Task: estimate the r2SCAN meta-GGA result for YMgRh4Sb2 (space group R-3m).
Answer: real part of the relative permittivity at 633 nm -0.06 and Im(ε) at 633 nm 17

Task: estimate the r2SCAN meta-GGA result for Sc₃Pd₃Ge₂Si (space group P6̄2m, hexagonal).
Answer: real part of the relative permittivity at 633 nm 4.0 and Im(ε) at 633 nm 17

Q: What does r2SCAN meta-GGA give for intermetallic NiAu₂Zn (space group Fm3̄m, cubic)?
A: The real part of the relative permittivity at 633 nm is -8.5 and the Im(ε) at 633 nm is 16.

Q: What does r2SCAN meta-GGA give for intermetallic Hf₂PdAl (space group P4/nmm, tetragonal)?
A: The real part of the relative permittivity at 633 nm is -2.4 and the Im(ε) at 633 nm is 19.